Calculated properties

MgSc3N (Pm-3m) by PET-OMAD-S (machine-learned potential) → lowest Γ-point phonon frequency excluding acoustic modes (imaginary reported as negative) 200.4 cm⁻¹, average linear thermal expansion coefficient at 300 K 7.327 ppm/°C, Grüneisen parameter at 300 K 1.006, isobaric heat capacity Cp at T = 300 K 110.05 J/(mol K), S(298.15 K) 119.15 J/(mol K)